First-principles data

| Compound | Space group | Functional | Remark | Result |
|---|---|---|---|---|
| monoclinic magnesium tin nitride | #8 | r²SCAN | - | cell volume 223.7 Å³; number of atoms in the cell 16 |
| YLu3Ni4Sb4 | P-43m | PET-OMat-S (machine-learned potential) | - | volume of the unit cell (Z = 1) 247.7 Å³ |
| tetragonal SnCoPd | #129 | MACE-MPA-0 (machine-learned potential) | - | unit cell volume (6 atoms) 97.68 Å³ |
| cubic PdCoTi$_{6}$ | #200 | MACE-MPA-0 (machine-learned potential) | - | unit cell volume 123.0 Å³; number of atoms in the cell 8 |
| Ir4CuPt3 | Fmm2 | r²SCAN | - | volume of the conventional unit cell 462.2 Å³; number of formula units Z 4 |
| monoclinic TaZr$_{2}$HfSe$_{8}$ | #12 | r2SCAN+D3(BJ) | - | cell volume (Z = 2) 585.0 Å³ |
| monoclinic IrRu$_{3}$Te$_{8}$ | #10 | r²SCAN | - | unit-cell volume 281.4 Å³; number of atoms in the cell 12 |
| In4Ga2Al2SbAs7 | Amm2 | PBEsol | - | cell volume V 834.8 Å³; number of atoms in the cell 32; volume per atom 26.09 Å³ |
| CaFeSi2O6 | C2/c | r2SCAN+rVV10 | - | cell volume V 444.0 Å³; number of atoms in the cell 40 |
| orthorhombic PbRbI$_{2}$Br | #47 | PET-MAD-S 1.6 (machine-learned potential) | - | cell volume 223.6 Å³; number of atoms in the cell 5; volume per atom 44.73 Å³ |
| tetragonal PbRhY | #129 | HSE06 | - | unit cell volume (6 atoms) 138.0 Å³; volume per atom 23.01 Å³ |
| trigonal Ga$_{2}$InLuO$_{6}$ | #164 | PBE | - | unit cell volume 122.7 Å³; number of formula units Z 1; volume per atom 12.27 Å³ |
| tetragonal MgCaGe$_{2}$P$_{4}$ | #82 | PBEsol | doubtful: it relaxed to a cell whose proportions differ from the given one's by over 8% | conventional cell volume (16 atoms) 353.5 Å³ |
| orthorhombic AcSi$_{3}$N$_{5}$ | #19 | r²SCAN | - | unit cell volume (36 atoms) 441.4 Å³; volume per atom 12.26 Å³ |
| tetragonal Ga$_{2}$RhCoFe$_{2}$Ti$_{2}$ | #115 | r²SCAN | - | unit cell volume 100.2 Å³; number of atoms in the cell 8 |
| tetragonal Al$_{2}$Zn$_{10}$LiCs | #87 | r2SCAN+rVV10 | - | cell volume 926.8 Å³; number of atoms in the cell 56 |
| rhombohedral Bi$_{2}$AsS | #166 | PBEsol | - | volume of the conventional unit cell (hexagonal axes) 305.1 Å³; number of atoms in the cell 12 |
| trigonal Ni$_{2}$LaMgSi$_{2}$ | #164 | LAK | - | cell volume V (6 atoms) 104.5 Å³; volume per atom 17.41 Å³ |
| BaCaAlRuO6 | P1 | r²SCAN | - | cell volume V 115.9 Å³; number of atoms in the cell 10 |
| cubic TiZr$_{3}$O | #221 | PBEsol | - | conventional cell volume 86.98 Å³; number of formula units Z 1 |
| rock-salt sodium fluoride | - | PBE | - | volume of the conventional unit cell 103.9 Å³; number of formula units Z 4 |
| tetragonal Y$_{2}$GeS | #122 | r²SCAN | - | unit cell volume 506.1 Å³; number of atoms in the cell 16 |
| AlNbMo4 | P-3m1 | r²SCAN | - | unit cell volume (6 atoms) 95.24 Å³ |
| tetragonal TiNb$_{2}$Mg | #123 | HISS+SOC | - | volume of the unit cell (Z = 1) 73.59 Å³ |